r2SCAN predicts that La2Ti2O7 (lanthanum dititanate) (space group C2/m) (calculated at 600 K) has a phonon frequency at which cumulative κ_lat reaches 50% of the total of 58 cm^-1 and a phonon frequency at which cumulative κ_lat reaches 90% of the total of 329 cm^-1.
r2SCAN predicts that Cu6GeWS8 (space group P63mc) has a Fröhlich α (electrons) of 0.162, an electron-polaron binding energy Eb of 5.9 meV, a conduction-band polaron mass of 0.31 m_e, an αh of 0.333, a polaronic binding energy of a hole of 12 meV and a polaron effective mass mp* (holes) of 1.5 m_e.
r2SCAN gives CuPdSe (space group C2/m) a bulk modulus B of 99 GPa.
HSE06 gives CaHgCl2 (space group R-3m) (+3.38% shear strain between [0001] and [11-20]) a calculated lowest direct bandgap of 3.910 eV.
In the lab, BiOCl (P4/nmm) shows a formation enthalpy of -366.9 kJ/mol (tetragonal, 298 K). r2SCAN+rVV10 predicts that tetragonal bismuth oxychloride has a formation energy per atom of -1.5 eV atom⁻¹.
r2SCAN gives Cu3AsS4 (space group P-43m) (+1% isotropic strain within the (111) plane) a minimum optical phonon frequency ω_min at the Γ point (imaginary modes negative) of 77.75 cm^-1.
r2SCAN predicts that NaLaMgH6 (space group P3) has a ⟨V_Bader⟩(Na) of 8.9 Å³, a ⟨V_Bader⟩(La) of 20.5 Å³, a ⟨V_Bader⟩(Mg) of 5.8 Å³ and a ⟨V_Bader⟩(H) of 10.7 Å³.
r2SCAN predicts that Th2FeRuC2H2 (space group Pmmm) has a theoretical density of 9.99 g/cm³, a ΔE vs. competing phases of 50 meV per atom, an atomisation energy per atom of 5.73 eV atom⁻¹ and a DOS(EF) of 0.20 per eV per atom.
r2SCAN+U predicts that Ra2Cu3O4Br2 (space group I4/mmm) has a Vzz at the Ra nucleus of -15.5 ×10²¹ V/m², a (Vxx − Vyy)/Vzz at the Ra site of 0.00, a Vzz at the O nucleus of 8.96 ×10²¹ V/m², a (Vxx − Vyy)/Vzz at the O site of 0.52, a magnitude of CQ(O) of 5.55 MHz and a max. NQR freq. (O) of 1.59 MHz.
PET-OMat-S (machine-learned potential) gives VRuIr2O8 (space group Immm) an elastic Debye temperature θD of 513.8 K.
r2SCAN with HSE06 band edges gives V on Li's site in Li2O (space group Fm-3m) (in the growth that favours it most) a charge-state +4 formation energy (EF at the VB maximum) of -5.55 eV, a charge-state +3 formation energy (EF at the VB maximum) of -5.46 eV, a charge-state +2 formation energy (EF at the VB maximum) of -4.32 eV, a charge-state +1 formation energy (EF at the VB maximum) of -0.76 eV, a charge-state 0 formation energy (EF at the VB maximum) of 3.97 eV and a charge-state -1 formation energy (EF at the VB maximum) of 9.73 eV.
r2SCAN gives a neutral O vacancy in TiNb3O6 (space group R-3) a vacancy-induced change in total magnetic moment of 0.00 Bohr magnetons.
r2SCAN+rVV10 predicts that TlUH2Br8 (space group P-1) has an elastic constant C45 of 0.0 GPa, an elastic constant C46 of 1.4 GPa and an elastic constant C56 of 1.2 GPa.
r2SCAN gives La2TmCuS5 (space group Cmc2_1) an atomic volume of 22 Å^3/atom.
r2SCAN gives Cr2P (dichromium phosphide) (space group P-62m) an elastic constant C11 of 241 GPa, an elastic constant C12 of 67.7 GPa, an elastic constant C13 of 47.3 GPa, an elastic constant C33 of 181 GPa and an elastic constant C44 of 71.3 GPa.
r2SCAN shifted to the HSE06 gap predicts that NaAmW2O8 (space group I-4) has a long-wavelength index of refraction of 1.95, an electronic part of the relative permittivity (εel) of 3.79, an index of refraction n for 589 nm light of 1.98, a long-wavelength birefringence of 0.039, a birefringence value (Δn) at λ = 589 nm of 0.043 and a constringence of 42.
LAK gives ZrCo5NiSi6 (space group Cmm2) (remark: doubtful: it includes the strain energy of another functional's geometry) a formation energy per atom of -0.3 eV atom⁻¹.
r2SCAN+U+rVV10 gives MnAl2I8 (space group C2/m) a nearest-neighbour Al–I distance of 2.50 Å and a nearest-neighbour Mn–I distance of 2.90 Å.
r2SCAN predicts that La(OH)Se (space group P21/m) has an atomic volume of 20 Å^3/atom.
PET-OMAD-S (machine-learned potential) gives Cd3ZnSeTe3 (space group R3m) a minimum optical phonon frequency ω_min at the Γ point (imaginary modes negative) of 23.85 cm^-1.
r2SCAN+rVV10 gives BaLa4Sb5 (space group Immm) a CIELAB lightness L* of 61, a CIE a* of 3, a b* (CIELAB color) of -6 and a chroma C* of 7.
As measured, CrUO4 (Pbcn) has an ordered moment of 2.4 μB (for Cr). HSE06 predicts that CrUO4 (chromium uranate) (space group Pbcn) has a magnitude of the largest Cr magnetic moment within atomic spheres of 2.43 Bohr magnetons and a magnitude of the largest U magnetic moment within atomic spheres of 0.94 Bohr magnetons.
r2SCAN + SOC gives CB electrons in Y2(CN2)3 (yttrium carbodiimide) (space group C2/m) a maximum PF/τ at 300 K of 14 ×10¹⁰ W/(m K² s), a maximum PF/τ at 600 K of 26 ×10¹⁰ W/(m K² s) and a maximum PF/τ at 900 K of 37 ×10¹⁰ W/(m K² s).
rigid-ion Morse (force field) gives MgSnO3 (magnesium metastannate) (space group P2_1/m) (uniaxial strain ∥ [010]: -1.6%) a minimum optical phonon frequency ω_min at the Γ point (imaginary modes negative) of 96.09 cm^-1.
HSE06 gives Ba2ScGeS5 (space group Cmc21) a calculated energy band gap of 0.0 eV.
r2SCAN predicts that YbBO3 (ytterbium borate) (space group R-3c) has a Vzz at the B nucleus of 2.72 ×10²¹ V/m², a (Vxx − Vyy)/Vzz at the B site of 0.00, a magnitude of CQ(B) of 2.67 MHz, a max. NQR freq. (B) of 1.34 MHz, a Vzz at the O nucleus of -5.33 ×10²¹ V/m² and a (Vxx − Vyy)/Vzz at the O site of 0.97.
r2SCAN predicts that BaYZn2Ge2 (space group P-3m1) has a Vzz at the Ba nucleus of -7.35 ×10²¹ V/m², a (Vxx − Vyy)/Vzz at the Ba site of 0.00, a magnitude of CQ(Ba) of 42.0 MHz, a max. NQR freq. (Ba) of 21.0 MHz, a Vzz at the Y nucleus of 0.97 ×10²¹ V/m² and a (Vxx − Vyy)/Vzz at the Y site of 0.00.
PBEsol+SOC predicts that Rb2LiCrH6 (space group P-3m1) has a maximum site-projected spin moment of 2.852 Bohr magnetons and a maximum absolute local orbital moment of 0.017 Bohr magnetons.
r2SCAN+rVV10 predicts that Sr3ScP3 (space group Pnma) has an elastic constant C11 of 66.5 GPa, an elastic constant C12 of 34.7 GPa, an elastic constant C13 of 27.2 GPa, an elastic constant C22 of 92.8 GPa, an elastic constant C23 of 35.1 GPa and an elastic constant C33 of 73.5 GPa.
r2SCAN predicts that La2CuSn (space group P21/m) has a bulk modulus B of 52 GPa.
AM05 predicts that Zr6SiSb2 (space group P-62m) (remark: doubtful: it includes the strain energy of another functional's geometry) has a formation energy per atom of -0.8 eV atom⁻¹.
r2SCAN gives La4NiZn (space group F-43m) a number of interstitial electrons per formula unit of 0.02.